Computed values

Q: What does r2SCAN+U give for MnFe2Ti3P6O24 in P1, No. 1?
A: The mean Bader basin volume (Mn) is 9.5 Å³, the mean Bader basin volume (Fe) is 11.0 Å³, the mean Bader basin volume (Ti) is 6.8 Å³, the mean Bader basin volume (P) is 2.8 Å³ and the mean Bader basin volume (O) is 15.3 Å³.

Task: estimate the r²SCAN result for In3Zr4Hf2C3 in C2/c, No. 15.
Answer: mean Bader basin volume (Hf) 14.6 Å³, mean Bader basin volume (Zr) 14.5 Å³, mean Bader basin volume (In) 28.8 Å³ and mean Bader basin volume (C) 14.7 Å³

Q: What does r²SCAN give for Al3Rh4Mn in Pmmm, No. 47?
A: The mean Bader basin volume (Mn) is 10.0 Å³, the mean Bader basin volume (Rh) is 20.4 Å³ and the mean Bader basin volume (Al) is 5.2 Å³.

Task: estimate the r2SCAN+U result for NbMnO4 in C2/m, No. 12.
Answer: mean Bader basin volume (Mn) 8.1 Å³, mean Bader basin volume (Nb) 9.7 Å³ and mean Bader basin volume (O) 14.6 Å³

Q: What does r²SCAN give for CuNbP2 in Pnma, No. 62?
A: The mean Bader basin volume (Nb) is 12.7 Å³, the mean Bader basin volume (Cu) is 11.2 Å³ and the mean Bader basin volume (P) is 17.0 Å³.

Q: What does r²SCAN give for TiSc3 in P63/mmc, No. 194?
A: The mean Bader basin volume (Sc) is 17.6 Å³ and the mean Bader basin volume (Ti) is 38.6 Å³.

Task: estimate the r2SCAN+rVV10 result for Sn2US5 in C2/c, No. 15.
Answer: mean Bader basin volume (U) 17.9 Å³, mean Bader basin volume (Sn) 21.3 Å³ and mean Bader basin volume (S) 29.4 Å³

Task: estimate the r2SCAN+rVV10 result for SrLiRbCl4 in P21/m, No. 11.
Answer: mean Bader basin volume (Rb) 28.6 Å³, mean Bader basin volume (Li) 3.3 Å³, mean Bader basin volume (Sr) 18.8 Å³ and mean Bader basin volume (Cl) 34.6 Å³